formula	space group	theory	remark	result
Ti4CoAg	#123	r2SCAN+rVV10	-	cell volume V 93.58 Å³; number of atoms in the cell 6
zinc-blende carborundum	-	PBE+D3	doubtful	cell volume V (8 atoms) 82.76 Å³; volume per atom 10.34 Å³
fergusonite LuNbO4	C2/c	DFT-HSE06	-	unit-cell volume (24 atoms) 285.1 Å³
InAl4P2As3	#160	PET-OMat-S (machine-learned potential)	-	cell volume V (hexagonal axes) 705.0 Å³; number of formula units Z 3; volume per atom 23.50 Å³
Mo3Al2Ge4	#5	DFT-r2SCAN	-	volume of the unit cell (Z = 2) 270.2 Å³
cubic boron monoarsenide	-	DFT-PBE	-	unit-cell volume 111.9 Å³; number of formula units Z 4
TaW5	#2	HISS+SOC	-	cell volume V 96.64 Å³; number of atoms in the cell 6
cubic dicalcium germanide	-	DFT (LDA)	-	unit-cell volume 354.6 Å³; number of formula units Z 4; volume per atom 29.55 Å³
CdPb5S2Se4	#1	HISS+SOC	-	cell volume V (Z = 1) 337.3 Å³
NbV9O10	#88	r2SCAN+U	-	volume of the conventional unit cell 816.8 Å³; number of atoms in the cell 80
PdFe	Pm-3m	WC	not the ground state	volume of the conventional unit cell 27.33 Å³; number of atoms in the cell 2; volume per atom 13.66 Å³
bismuth tellurium iodide (BiTeI)	#156	HSE06+D3	-	unit-cell volume 106.7 Å³; number of atoms in the cell 3
bct5 elemental silicon	#139	DFT-PBE	-	unit cell volume (4 atoms) 70.52 Å³
Cd5ZnS2Te4	#156	PET-OMAD-S (machine-learned potential)	-	unit-cell volume 357.7 Å³; number of formula units Z 1
Pb4Cd2Se5Te	#164	MACE-MPA-0 (machine-learned potential)	-	volume of the conventional unit cell 345.3 Å³; number of formula units Z 1
BaAs2	P21/c	r2SCAN+rVV10	-	cell volume V (Z = 6) 537.5 Å³
NiAg2	#71	DFT-PBEsol	-	volume of the unit cell 86.99 Å³; number of atoms in the cell 6; volume per atom 14.50 Å³
ordered Ba0.25Sr0.25Ca0.5NbO3	#107	DFT-PBEsol	-	volume of the conventional unit cell 529.2 Å³; number of atoms in the cell 40
RuRh	R-3m	DFT-r2SCAN	-	unit cell volume (hexagonal axes, 6 atoms) 81.65 Å³
In4SbAs3Sn4S4	#160	DFT-r2SCAN	-	cell volume (hexagonal axes, Z = 3) 1358 Å³
orthorhombic YF3	Pnma	PET-MAD (a learned potential that was trained on r2SCAN), at its own relaxed structure and not DFT's	-	volume of the conventional unit cell 192.3 Å³; number of formula units Z 4
Mg7Li	#187	DFT (LDA)	-	unit cell volume 169.1 Å³; number of formula units Z 1; volume per atom 21.14 Å³
KBaNbO4	#2	DFT-r2SCAN	-	unit cell volume (14 atoms) 261.0 Å³; volume per atom 18.64 Å³
FeNiAl2	#123	r2SCAN-L	-	unit cell volume (Z = 1) 46.50 Å³; volume per atom 11.62 Å³
Cr3S4	#148	DFT-PBEsol	-	unit cell volume (hexagonal axes, Z = 6) 649.9 Å³
HfTi2TaSi4	#47	DFT-PBEsol	-	volume of the unit cell 122.1 Å³; number of atoms in the cell 8
Mo3Re3BeSi2	P-62m	DFT-r2SCAN	-	conventional cell volume (Z = 1) 121.5 Å³
MgTiTe	#129	r2SCAN+rVV10	-	volume of the unit cell 686.7 Å³; number of atoms in the cell 30
Cs3Rb2AuSb2	#166	r2SCAN+D3(BJ)-ATM	-	unit cell volume (hexagonal axes, 24 atoms) 1017 Å³; volume per atom 42.36 Å³
Gd2NiO4	#139	r2SCAN+U	-	volume of the conventional unit cell (Z = 2) 171.9 Å³
CuAgZnBr4	#1	PET-OMAD-S (machine-learned potential)	-	unit cell volume (Z = 1) 188.5 Å³; volume per atom 26.93 Å³
BiAuTe2	Pnma	r2SCAN+rVV10	-	cell volume V (Z = 4) 513.1 Å³; volume per atom 32.07 Å³